{"compound": "beta-V2O5", "space_group": "P21/m", "system": "Ti on V's site", "method": "the study of a defect (r2SCAN+rVV10, along one configuration coordinate)", "FWHM of the defect emission band at room temperature [eV]": 0.58, "Huang–Rhys parameter S of the defect center": 11.5}
{"compound": "Sb3AsS6", "space_group": "#26", "system": "substitutional Pd on the Sb site", "method": "the study of a defect (r2SCAN+rVV10, along one configuration coordinate)", "FWHM of the defect emission band at room temperature [eV]": 0.33, "Huang–Rhys parameter S of the defect center": 21.1}
{"compound": "Bi2Ge3O9", "space_group": "#176", "system": "substitutional Co on the Ge site", "method": "the study of a defect (r2SCAN, along one configuration coordinate)", "FWHM of the defect emission band at room temperature [eV]": 0.62, "Huang–Rhys parameter S of the defect center": 12.2}
{"compound": "Zn2Mo3O8", "space_group": "P63mc", "system": "P on O's site", "method": "the study of a defect (r2SCAN, along one configuration coordinate)", "FWHM of the defect emission band at room temperature [eV]": 0.44, "Huang–Rhys parameter S of the defect center": 8.9}
{"compound": "bismuth tin oxide Bi12SnO20", "space_group": "#197", "system": "substitutional Al on the Bi site", "method": "the study of a defect (r2SCAN, along one configuration coordinate)", "FWHM of the defect emission band at room temperature [eV]": 0.59, "Huang–Rhys parameter S of the defect center": 30.5}